Within r2SCAN+rVV10 with HSE06 band edges, P42/mnm FeF2(001) on F-43m TbNiSb(100) (remark: 4f levels left out) is found to have a valence-band edge of the film above that of the substrate of -1.88 eV and a conduction-band edge of the film above that of the substrate of 1.38 eV.